Computed values

r²SCAN+SOC gives C16H12N3O4Re [#2] a valence-band spin-splitting energy of 0.00 meV, a valence-band spin-splitting constant of 0.00 eV Å, a spin-orbit-induced spin splitting in the conduction band of 0.00 meV and a conduction band spin splitting parameter α_c of 0.00 eV Å.
r²SCAN+SOC gives beta2-ThNa2F6 a valence-band spin-splitting energy of 6 meV, a valence-band spin-splitting constant of 0.09 eV Å and a spin-orbit-induced spin splitting in the conduction band of 0.00 meV.
r²SCAN+SOC gives GeSe [I4/m] a valence-band spin-splitting energy of 0.00 meV, a valence-band spin-splitting constant of 0.00 eV Å, a spin-orbit-induced spin splitting in the conduction band of 0.00 meV and a conduction band spin splitting parameter α_c of 0.00 eV Å.
r²SCAN+SOC gives Hf4BaN6 [#63] a valence-band spin-splitting energy of 0.00 meV, a valence-band spin-splitting constant of 0.00 eV Å, a spin-orbit-induced spin splitting in the conduction band of 0.00 meV and a conduction band spin splitting parameter α_c of 0.00 eV Å.
r²SCAN+SOC predicts that CaHgCdF6 [P42nm] has a valence-band spin-splitting energy of 13 meV and a spin-orbit-induced spin splitting in the conduction band of 0.00 meV.
r²SCAN+SOC predicts that YTeBr [#59] has a valence-band spin-splitting energy of 0.00 meV, a valence-band spin-splitting constant of 0.00 eV Å, a spin-orbit-induced spin splitting in the conduction band of 0.00 meV and a conduction band spin splitting parameter α_c of 0.00 eV Å.
r²SCAN+SOC gives AgKRbAs [#40] a valence-band spin-splitting energy of 1 meV and a spin-orbit-induced spin splitting in the conduction band of 1 meV.
r²SCAN+SOC gives ScHgCsCl6 [#149] a valence-band spin-splitting energy of 14 meV, a valence-band spin-splitting constant of 0.12 eV Å and a spin-orbit-induced spin splitting in the conduction band of 0.00 meV.
r²SCAN+SOC gives CsTl(SeO4)2 [R-3] a valence-band spin-splitting energy of 0.00 meV, a valence-band spin-splitting constant of 0.00 eV Å, a spin-orbit-induced spin splitting in the conduction band of 0.00 meV and a conduction band spin splitting parameter α_c of 0.00 eV Å.
r²SCAN+SOC predicts that Li2NaICl6 [#1] has a valence-band spin-splitting energy of 5 meV, a valence-band spin-splitting constant of 0.07 eV Å and a spin-orbit-induced spin splitting in the conduction band of 28 meV.
r²SCAN+SOC predicts that C8H5BrO4 [#2] has a valence-band spin-splitting energy of 0.00 meV, a valence-band spin-splitting constant of 0.00 eV Å, a spin-orbit-induced spin splitting in the conduction band of 0.00 meV and a conduction band spin splitting parameter α_c of 0.00 eV Å.
r²SCAN+SOC gives HgTlCsBr4 [#11] a valence-band spin-splitting energy of 0.00 meV, a valence-band spin-splitting constant of 0.00 eV Å, a spin-orbit-induced spin splitting in the conduction band of 0.00 meV and a conduction band spin splitting parameter α_c of 0.00 eV Å.
r²SCAN+SOC predicts that TlCs2IBr2 [#139] has a valence-band spin-splitting energy of 0.00 meV, a valence-band spin-splitting constant of 0.00 eV Å, a spin-orbit-induced spin splitting in the conduction band of 0.00 meV and a conduction band spin splitting parameter α_c of 0.00 eV Å.
r²SCAN+SOC gives MoTl2O2F4 [#40] a valence-band spin-splitting energy of 0.00 meV and a spin-orbit-induced spin splitting in the conduction band of 0.00 meV.
r²SCAN+SOC predicts that Mg(ClO4)2·2H2O [C2/m] has a valence-band spin-splitting energy of 0.00 meV, a valence-band spin-splitting constant of 0.00 eV Å, a spin-orbit-induced spin splitting in the conduction band of 0.00 meV and a conduction band spin splitting parameter α_c of 0.00 eV Å.
r²SCAN+SOC predicts that PdLa2O4 [#64] has a valence-band spin-splitting energy of 0.00 meV, a valence-band spin-splitting constant of 0.00 eV Å, a spin-orbit-induced spin splitting in the conduction band of 0.00 meV and a conduction band spin splitting parameter α_c of 0.00 eV Å.